Within r2SCAN+rVV10, rhombohedral WZrTe4 in R3m is found to have a volume of the conventional unit cell (hexagonal axes, 18 atoms) of 504.8 Å³ and a volume per atom of 28.04 Å³.
Within r2SCAN+U, FeOsO4 in P2/c is found to have a volume of the unit cell of 143.4 Å³ and a number of atoms in the cell of 12.
monoclinic yttrium orthoniobate in P2/c was studied in r²SCAN, where its unit-cell volume equals 146.7 Å³ and its number of atoms in the cell equals 12.
Within vdW-DF-cx, karelianite (divanadium trioxide) is found to have a cell volume (hexagonal axes) of 283.5 Å³ and a number of formula units Z of 6.
Within PET-OMat-S (machine-learned potential), trigonal CoZn4O5 in P3m1 is found to have a volume of the unit cell (Z = 2) of 247.8 Å³ and a volume per atom of 12.39 Å³.
Within r2SCAN+rVV10, AlZr2Se6 in C2/m is found to have a unit cell volume of 935.6 Å³, a number of formula units Z of 4 and a volume per atom of 25.99 Å³.
Y3Si in Pnma was studied in r²SCAN, where its volume of the unit cell (Z = 4) equals 449.1 Å³.
alpha-Zn3P2 in P42/nmc was studied in vdW-DF-cx, where its volume of the unit cell equals 726.4 Å³, its number of formula units Z equals 8 and its volume per atom equals 18.16 Å³.
Sr2Ta2O7 in Cmcm was studied in r2SCAN+rVV10, where its cell volume equals 610.3 Å³ and its number of formula units Z equals 4.
Within r2SCAN+U, triclinic Cs3CoO3(O2) in P-1 is found to have a volume of the conventional unit cell (Z = 2) of 402.1 Å³.
Within PET-OMAD-S (machine-learned potential), Zr3Pb in P63/mmc is found to have a volume of the conventional unit cell of 176.8 Å³ and a number of atoms in the cell of 8.
monoclinic CaAs2O6 in C2/c was studied in r²SCAN, where its cell volume V (36 atoms) equals 431.3 Å³.
orthorhombic InB4N5 in Imm2 was studied in LDA, where its volume of the unit cell (Z = 2) equals 142.8 Å³.
Within MACE-MPA-0 (machine-learned potential), MgZnCdHgSe4 in Pm is found to have a cell volume V of 223.1 Å³, a number of formula units Z of 1 and a volume per atom of 27.88 Å³.
NbTa7Mo in Imm2 was studied in BEEF-vdW, where its conventional cell volume (Z = 2) equals 324.3 Å³ and its volume per atom equals 18.02 Å³.
CdSO4 in I-4 was studied in r²SCAN, where its cell volume V equals 175.3 Å³, its number of formula units Z equals 2 and its volume per atom equals 14.61 Å³.